Computed values

Ruthenium-99 Mössbauer spectra of HfRuPtAl (I4̄m2) was studied in r²SCAN, where its isomer shift against Ru metal (Ru) equals -0.36 mm/s, its quadrupole coupling (Ru) equals 0.15 mm/s, its field gradient Vzz (Ru) equals 1.87 ×10²¹ V/m² and its field gradient's asymmetry (Ru) equals 0.00. LiBiP₄O₁₂ (C2/c) was studied in HSE06, where its calculated band gap equals 6.86 eV. Within r²SCAN, interfacial In occupying an Ge-or-Si site in the Ti₅Si₃(0001)/Si₀.₅Ge₀.₅(111) contact (0.63×10¹⁴ per cm²) (remark: another sort of site lies lower; an idealized interface; this method failed its lab check) is found to have a shift of the electron barrier (doped less clean) of 0.02 eV. RbMgCl3 (Pm-3m) (-0.5% biaxial strain in the (110) plane) was studied in HSE06, where its lowest optical phonon at the zone centre (negative if imaginary) equals 67.19 cm⁻¹. Within TASK, Be₂BPN₄ (Pc) is found to have a calculated band gap of 6.49 eV. Within HSE06 with r²SCAN's spin-orbit shift, MoSe2 on In2Se3-oct is found to have a calculated lower sheet's gap of 1.504 eV and a calculated upper sheet's gap of 1.795 eV. MgIr₂Sn₂ (P3̄m1) (+1.5% biaxial strain in the (11-20) plane, other dimensions held) was studied in HSE06 (remark: without LO-TO splitting), where its highest zone-center phonon equals 292 cm⁻¹. Within r²SCAN, Cs₃AmSb₂O₆ (P3̄m1) is found to have a volume of 23.1 Å³ per atom. Within r²SCAN, VFeCoGe (F4̄3m) is found to have an elastic constant (C11) of 292 GPa, an elastic constant (C12) of 178 GPa and an elastic constant (C44) of 133 GPa. Within r²SCAN+rVV10, GeRu₂O₇ (C222₁) is found to have a largest atomic moment of 1.06 μB, a magnetisation of 0.00 T and a size of the spin polarisation at Fermi level of 0.00 %. elpasolite cesium sodium bismuth chloride was studied in r²SCAN, where its density equals 3.66 g/cm³, its energy above competing phases equals -11 meV/atom and its cohesive energy equals 3.13 eV/atom. Within r²SCAN+rVV10, ordered PtTe₁.₅Se₀.₅ (C2/m) is found to have a bulk modulus of 56 GPa.